DFT results

BiCu3S4 (I-42m) | r2SCAN | phonon entropy at 50 K 40.0 J/(mol K) | phonon entropy at 100 K 102.4 J/(mol K) | phonon entropy at 200 K 205.6 J/(mol K) | phonon entropy at 298 K 276.8 J/(mol K) | phonon entropy at 600 K 410.4 J/(mol K) | phonon entropy at 1000 K 511.2 J/(mol K)
SrO (P63/mmc), started as P63/mmc | r2SCAN | lowest zone-center optical phonon frequency (negative if imaginary) 123.0 cm^-1 | isotropically averaged linear thermal expansion coefficient (TEC) at 300 K 9.433 10⁻⁶/K | basal-plane linear expansion coefficient α⊥ at 300 K 7.711 10⁻⁶/K | linear thermal expansivity along c at 300 K 12.88 10⁻⁶/K | Grüneisen parameter at 300 K 1.186 | isobaric heat capacity Cp at T = 300 K 44.62 J/(mol K) [lab value: SrO (Fm-3m): linear thermal expansion coefficient = 13.1 10⁻⁶/K, heat capacity = 45 J/(mol K) (298 K); SrO (cubic, Fm-3m): linear thermal expansion coefficient = 13.53 10⁻⁶/K (298 to 1273 K), linear thermal expansion coefficient = 13.5 10⁻⁶/K (293 to 923 K); SrO (rock salt, Fm-3m): Grüneisen parameter = 1.743 (298 K, thermodynamic, from expansion, bulk modulus and heat capacity)]
Nb3Au2 (I4/mmm) | r2SCAN | Cp(300 K) 123.5 J/(mol K) | heat capacity per unit mass at 300 K 0.184 J/(g K) | electronic specific heat Cel 2.0 J/(mol K)
glassy Al0.54Y0.32Sr0.14O1.43 | r2SCAN+rVV10 (remark: a learned potential made the glass) | lattice vibrational entropy at 300 K 2.16 k_B per atom | vibrational zero-point energy 75.5 meV/atom
BaAgSb (P63/mmc) | r2SCAN+rVV10 | heat capacity at constant volume (50 K) 44.1 J/(mol K) | heat capacity at constant volume (100 K) 64.2 J/(mol K) | heat capacity at constant volume (200 K) 71.7 J/(mol K) | heat capacity at constant volume (298 K) 73.5 J/(mol K) | heat capacity at constant volume (600 K) 74.4 J/(mol K) | heat capacity at constant volume (1000 K) 74.7 J/(mol K)
Sc2Mg2AuCd3 (P-4m2) | r2SCAN | convex hull distance ΔE_hull 0.0 meV/atom | E_coh 2.67 eV/atom | total DOS at the Fermi energy 0.34 per eV per atom | bare electronic specific heat coefficient γ 6.40 mJ/(mol K²) | crystallographic density Dx 6.95 g cm⁻³ | formation energy E_f calculated with spin–orbit coupling (SOC) -0.416 eV/atom
Zn5Ga2 (Ibam) | r2SCAN | convex hull distance ΔE_hull 80 meV/atom | E_coh 1.78 eV/atom | total DOS at the Fermi energy 0.27 per eV per atom | bare electronic specific heat coefficient γ 4.48 mJ/(mol K²) | crystallographic density Dx 6.95 g cm⁻³
YMg4Ag (P-62m) | r2SCAN | convex hull distance ΔE_hull 0.0 meV/atom | E_coh 2.47 eV/atom | total DOS at the Fermi energy 0.63 per eV per atom | bare electronic specific heat coefficient γ 8.88 mJ/(mol K²) | crystallographic density Dx 3.57 g cm⁻³